First-principles data

compound, symmetry, functional, lattice thermal conductivity in r2SCAN with dispersion forces at 300 K in the best direction [W/(m K)]
trigonal HfSeS, "P3m1, No. 156", r²SCAN+D4, 14.4